First-principles data

Compound	Space group	Method	Bulk elastic modulus [GPa]
tetragonal AuZn₄	I4/m, tetragonal	DFT-r2SCAN	110